In2NbTi3N2(0001) in P3m1 by the study of adsorption in HSE06 (starting from r²SCAN's structures) => E_ads(H) from HSE06 -1.26 eV